Computed values

formula; symmetry; method; result
Nb6W2Mo; C2/m; DFT (r2SCAN); "cell volume V 308.5 Å³; number of formula units Z 2"
Cu8Sn3MoSe4S8; Cm, monoclinic; DFT (r2SCAN); "cell volume V 990.2 Å³; number of atoms in the cell 48"
HfZrLiZn; P4mm, tetragonal; r2SCAN+SOC; "cell volume V 72.53 Å³; number of atoms in the cell 4; volume per atom 18.13 Å³"
HfZr5C6; P6/mmm, hexagonal; SevenNet-0 (machine-learned potential); "cell volume V 158.1 Å³; number of formula units Z 1; volume per atom 13.18 Å³"
indium; P63/mmc, hexagonal; DFT (PBEsol); cell volume V (4 atoms) 102.5 Å³
Al5P3O3; Pmm2, orthorhombic; SOGGA; cell volume V (11 atoms) 195.2 Å³
LuPd; Pnma, orthorhombic; DFT (r2SCAN); cell volume V (Z = 4) 166.0 Å³
Fe2Mo3O8; P63mc, hexagonal; PBE+U; "cell volume V 325.5 Å³; number of atoms in the cell 26"
PtAu2ZrO5; Pnma, orthorhombic; r2SCAN+rVV10; "cell volume V 472.7 Å³; number of formula units Z 4; volume per atom 13.13 Å³"
Ca2ZrTiO6; P4/mmm, tetragonal; DFT (PBE); "cell volume V (10 atoms) 130.3 Å³; volume per atom 13.03 Å³"
BaVF6; R-3m; DFT (PBEsol); cell volume V (hexagonal axes, Z = 3) 332.6 Å³
TbHoO2(CN2); P3m1, trigonal; DFT (r2SCAN); cell volume V (Z = 1) 97.02 Å³
In5AlAs6; Cm, monoclinic; DFT (r2SCAN); cell volume V (24 atoms) 658.8 Å³
Hf2WSn3; R-3m, rhombohedral; r2SCAN+SOC; "cell volume V (hexagonal axes) 376.8 Å³; number of formula units Z 3"
Ba2ZnWO6; Fm-3m; hybrid DFT (HSE06); "cell volume V 536.0 Å³; number of atoms in the cell 40"
Al6P3AsSb2; P3m1, trigonal; PET-MAD-S 1.6 (machine-learned potential); cell volume V (12 atoms) 284.7 Å³
BaHfSe3; Pnma, orthorhombic; DFT (r2SCAN); cell volume V (20 atoms) 560.2 Å³
AgNiZn; P-62m, hexagonal; DFT (PBEsol); cell volume V (Z = 3) 125.2 Å³
BaHfN2; P4/nmm, tetragonal; DFT (PBE); "cell volume V 145.4 Å³; number of atoms in the cell 8; volume per atom 18.17 Å³"
GaBAsSb; Cc, monoclinic; r2SCAN-L; cell volume V (Z = 4) 324.6 Å³
GeNb2O5; Pmmm; DFT (r2SCAN); "cell volume V 99.84 Å³; number of formula units Z 1; volume per atom 12.48 Å³"
Ti3Co4Al5; Pm, monoclinic; SevenNet-0 (machine-learned potential); "cell volume V 162.3 Å³; number of atoms in the cell 12"
Ta3GaN; Cmcm; DFT (r2SCAN); "cell volume V (Z = 4) 285.2 Å³; volume per atom 14.26 Å³"
CuNiO2; C2/m, monoclinic; DFT (PBEsol); "cell volume V 80.91 Å³; number of atoms in the cell 8"
BaCa2Sn; Cmcm, orthorhombic; DFT (r2SCAN); cell volume V (16 atoms) 640.4 Å³
Ba2SrPbS4; P2/m, monoclinic; vdW-DF3-opt1; "cell volume V (8 atoms) 233.0 Å³; volume per atom 29.12 Å³"
Eu3Fe5O12; Ia-3d; DFT (PBEsol); cell volume V (160 atoms) 1872 Å³
titanium mononitride; Pm-3m, cubic; DFT-LDA; "cell volume V 66.78 Å³; number of atoms in the cell 6"
CuCl2; Cmc21; HSE06+D3; "cell volume V (Z = 8) 487.4 Å³; volume per atom 20.31 Å³"
SrMnZnP; P4/nmm; r2SCAN+rVV10; "cell volume V (8 atoms) 174.3 Å³; volume per atom 21.79 Å³"
Nb3Ru8Al; R3m, rhombohedral; DFT (PBEsol); "cell volume V (hexagonal axes) 541.8 Å³; number of atoms in the cell 36"
Ti2Pt; I4/mmm; PET-OMat-S (machine-learned potential); cell volume V (6 atoms) 96.26 Å³